formula, space group, theory, result
CsRbHg2SbP, "P-3m1, trigonal", SOGGA, unit cell volume 405.6 Å³; number of atoms in the cell 12
Rb4HCl3, P4/mmm, PET-OMat-S (machine-learned potential), unit cell volume 287.8 Å³; number of formula units Z 1; volume per atom 35.97 Å³
Ag3Cd2ScSn12Te18, "P2/m, monoclinic", r2SCAN, unit cell volume 1088 Å³; number of formula units Z 1; volume per atom 30.23 Å³
Ag4In2Al, "Cm, monoclinic", r2SCAN, unit cell volume (Z = 2) 264.2 Å³
SrAgIn2Ge, "I4mm, tetragonal", HSE06, unit cell volume (10 atoms) 251.0 Å³
CaAl2SiO6, Cc, r2SCAN, unit cell volume (40 atoms) 421.7 Å³
NaTe, "C2/m, monoclinic", r2SCAN, unit cell volume (8 atoms) 246.0 Å³; volume per atom 30.75 Å³
MoVSn2Se8, "P2/m, monoclinic", LDA, unit cell volume 267.3 Å³; number of atoms in the cell 12; volume per atom 22.28 Å³
K2LiV5O14·5H2O, "P-1, triclinic", r2SCAN, unit cell volume (Z = 2) 785.1 Å³
CsMgBr3, "P63/mmc, hexagonal", r2SCAN+rVV10, unit cell volume 318.2 Å³; number of atoms in the cell 10
Heusler TiNi2In, -, r2SCAN+rVV10, unit cell volume 221.0 Å³; number of formula units Z 4; volume per atom 13.81 Å³
zinc-blende GeC, F-43m, LDA, unit cell volume (8 atoms) 95.24 Å³
HgS, "C2, monoclinic", PET-OMAD-S+D3(BJ) (machine-learned potential), unit cell volume 258.2 Å³; number of formula units Z 6
CoRhNi2Cu2, Pmm2, PBEsol, unit cell volume (6 atoms) 68.02 Å³; volume per atom 11.34 Å³
K3Bi3TiS8, R-3m, r2SCAN+rVV10, unit cell volume (hexagonal axes) 1218 Å³; number of formula units Z 3
LaH3, "P63/mmc, hexagonal", PET-MAD-S 1.6 (machine-learned potential), unit cell volume (8 atoms) 99.09 Å³; volume per atom 12.39 Å³
GaTa4Se8, F-43m, MACE-MPA-0 (machine-learned potential), unit cell volume 1168 Å³; number of formula units Z 4
WRuIr2, "Cmcm, orthorhombic", PET-MAD-S 1.6 (machine-learned potential), unit cell volume 229.0 Å³; number of atoms in the cell 16
C15H20O4, "P21, monoclinic", r2SCAN+rVV10, unit cell volume 660.7 Å³; number of formula units Z 2; volume per atom 8.470 Å³
Ag2NiAu, "Cmmm, orthorhombic", HSE06, unit cell volume 125.9 Å³; number of formula units Z 2
RuRh3Co2, "P3m1, trigonal", r2SCAN, unit cell volume (Z = 1) 77.19 Å³
Th2P3S, Pmma, optB86b-vdW, unit cell volume 258.7 Å³; number of formula units Z 2
AlTaO4, "Cmc21, orthorhombic", r2SCAN, unit cell volume 285.2 Å³; number of formula units Z 4; volume per atom 11.88 Å³
Hf6Fe16Si7, Fm-3m, r2SCAN, unit cell volume (Z = 4) 1543 Å³
In2AlGaO6, "R3, rhombohedral", PBEsol, "unit cell volume (hexagonal axes, 30 atoms) 326.7 Å³"
KAg2PTe4, "I-42m, tetragonal", HSE06, unit cell volume 527.1 Å³; number of atoms in the cell 16; volume per atom 32.95 Å³
GaTeBr, "Pnnm, orthorhombic", r2SCAN+D4, unit cell volume (Z = 4) 375.6 Å³; volume per atom 31.30 Å³
CdI2-type HfSe2, -, PBE+D3(BJ), unit cell volume (3 atoms) 72.66 Å³
Lu2AsTe, "P3m1, trigonal", r2SCAN, unit cell volume (Z = 4) 402.4 Å³
La4Cu3MoO12, "P21/m, monoclinic", r2SCAN, unit cell volume (Z = 2) 597.2 Å³; volume per atom 14.93 Å³
kawazulite (Bi2Te2Se), -, r2SCAN+rVV10, unit cell volume (hexagonal axes) 495.9 Å³; number of formula units Z 3; volume per atom 33.06 Å³
CuIrI6, C2/m, rev-vdW-DF2, unit cell volume (Z = 2) 512.3 Å³